Mn1 Ni1 Te1 in F-43m / r²SCAN / local magnetic moment on Ni: 0.53 μ_B / local magnetic moment on Mn: 4.12 μ_B / local magnetic moment on Te: 0.11 μ_B
La1 Mg3 Pd2 in P6/mmm / r²SCAN / local magnetic moment on La: 0.11 μ_B / local magnetic moment on Pd: 0.04 μ_B
V6Ru5Pt in Cmmm / r²SCAN / local magnetic moment on Pt: 0.29 μ_B
Rb2Co(H2P2O7)2·2H2O in P-1 / r²SCAN+U / local magnetic moment on Co: 2.65 μ_B
Mo2 Ni9 Zn1 in P4/mmm / r²SCAN / local magnetic moment on Mo: 0.42 μ_B
Mg6 Ru1 Te2 in P-62m / r²SCAN / local magnetic moment on Ru: 0.33 μ_B
LiIn2CrBr6 in P21/c / r²SCAN+U+rVV10 / local magnetic moment on Cr: 2.89 μ_B
F6 K1 Pu1 Tl2 in P-1 / r²SCAN+U / local magnetic moment on Pu: 4.36 μ_B
Ti2CoIr in P4/mmm / r²SCAN / local magnetic moment on Ti: 0.06 μ_B / local magnetic moment on Co: 1.66 μ_B / local magnetic moment on Ir: 0.09 μ_B
FrZnVP6O18 in P1 / r²SCAN+U / local magnetic moment on V: 1.57 μ_B
SrCrF6 in C2/m / r²SCAN+U / local magnetic moment on Cr: 1.62 μ_B
K2Sc2PuS6 in C2/m / r²SCAN+rVV10 / local magnetic moment on Pu: 3.96 μ_B